Simulation summary

* Li2InGaO4 (Pc): r2SCAN+rVV10 net magnetic moment μ 0.0 Bohr magnetons per atom
* TiNBr (R3̄m): r2SCAN+D4 net magnetic moment μ 0.0 Bohr magnetons per atom
* YbMn2Sb2 (P-3m1): DFT-r2SCAN net magnetic moment μ 0.0 Bohr magnetons per atom
* Ba₃TaS₅ (P6₃/mcm): r2SCAN+rVV10 (remark: the magnetic order is undecided) net magnetic moment μ 0.0 Bohr magnetons per atom
* BaAuIn2 (Cmcm): DFT-PBE net magnetic moment μ 0.0 Bohr magnetons per atom
* Sr(ClO4)2 (P4/nnc): r2SCAN+rVV10 net magnetic moment μ 0.0 Bohr magnetons per atom
* 1T-TaSe₂: vdW-DF3-opt2 net magnetic moment μ 0.0 Bohr magnetons per atom
* Cs₃Bi (Fm3̄m): r2SCAN+rVV10 net magnetic moment μ 0.0 Bohr magnetons per atom
* KNaO (P6̄2m): DFT-r2SCAN net magnetic moment μ 0.0 Bohr magnetons per atom
* KSrHg₂ (Fm3̄m): DFT-r2SCAN net magnetic moment μ 0.0 Bohr magnetons per atom
* Rb₂KScF₆ (P2₁/c): DFT-HSE06 net magnetic moment μ 0.0 Bohr magnetons per atom
* Ca₂YF₇ (I4/mmm): r2SCAN+rVV10 net magnetic moment μ 0.0 Bohr magnetons per atom
* Rb₃SbO₄ (I4̄2m): DFT-r2SCAN net magnetic moment μ 0.0 Bohr magnetons per atom
* Co₃Ga₂Ge (Cmmm): DFT-r2SCAN net magnetic moment μ 0.0 Bohr magnetons per atom
* TiW (Fd3̄m): DFT-r2SCAN net magnetic moment μ 0.4 Bohr magnetons per atom
* Nb₉Ru₇ (Pm3̄m): DFT-PBE net magnetic moment μ 0.0 Bohr magnetons per atom